WMn₄Al (F4̄3m, No. 216); PBEsol+DMFT; electronic specific heat coefficient Cel/T: 32.958 mJ/(mol K²)
BiTaO4 (Pnna); r²SCAN; constant-volume heat capacity at 50 K: 26.4 J/(mol K); constant-volume heat capacity at 100 K: 57.0 J/(mol K); constant-volume heat capacity at 200 K: 97.2 J/(mol K); constant-volume heat capacity at 298 K: 117.6 J/(mol K); constant-volume heat capacity at 600 K: 139.2 J/(mol K); constant-volume heat capacity at 1000 K: 145.8 J/(mol K) [observed: BiTaO4 (phase not stated): heat capacity = 119.3 J/(mol K) (298.15 K)]
BaRh2O6 (P-31m), on the lattice of CaRh2O6; PBEsol+DMFT; electronic specific heat coefficient Cel/T: 11.160 mJ/(mol K²)
Na₂LuMoO₄(PO₄) (Ibca, No. 73); r²SCAN; constant-volume heat capacity at 50 K: 60 J/(mol K); constant-volume heat capacity at 100 K: 124 J/(mol K); constant-volume heat capacity at 200 K: 198 J/(mol K); constant-volume heat capacity at 298 K: 238 J/(mol K); constant-volume heat capacity at 600 K: 291 J/(mol K); constant-volume heat capacity at 1000 K: 311 J/(mol K)
Zr₂Co₂In (P4/mbm, No. 127); r2SCAN+DMFT at 600 K with a fixed double counting; magnetic-ion contribution to the states at the poorer edge of the DMFT gap (0 if there is no gap or a wide band sets it): 0.00 %; electronic heat capacity coefficient by DMFT: 16.0 mJ/(mol K²)
Ti₂Sn, (10-10) film, about 8 Å thick, with silicon in place of the outermost tin; PBEsol+DMFT; electronic specific heat coefficient Cel/T: 10.554 mJ/(mol K²)
Nb2Co2Ir (P4/mbm); r²SCAN; energy above hull (E_hull): 54 meV per atom; cohesive energy (E_coh): 6.15 eV/atom; density of states at the Fermi energy: 0.42 per eV per atom; γ_bare: 4.90 mJ/(mol K²); mass density: 11.67 g cm⁻³; spin-orbit-corrected formation energy per atom: -0.262 eV/atom
Ca2Pd3Au (R-3m); r²SCAN; energy above hull (E_hull): 0.0 meV per atom; cohesive energy (E_coh): 4.06 eV/atom; density of states at the Fermi energy: 0.39 per eV per atom; γ_bare: 5.46 mJ/(mol K²); mass density: 8.53 g cm⁻³; spin-orbit-corrected formation energy per atom: -0.752 eV/atom